Simulation summary

compound; symmetry; functional; V/N [Å^3/atom]
CuHf₃Ni₂; Cmmm, No. 65; r2SCAN meta-GGA; 16.1
In₂K₂Te₃; C2/m, No. 12; r2SCAN+rVV10; 37.2
Al2Te5; I4/m; DFT (PBEsol); 30.5
PSnZr₂; R3m, No. 160; r2SCAN meta-GGA; 21.2
Au₄Ba₇O; C2/m, No. 12; r2SCAN meta-GGA; 36.6
Ba₃Ge₂N₆Na₄; C2/m, No. 12; r2SCAN meta-GGA; 16.6
Cd₃Se₄Zn; P-43m, No. 215; r2SCAN+rVV10; 26.8
At₃Rh; C2/m, No. 12; r2SCAN+rVV10; 35.2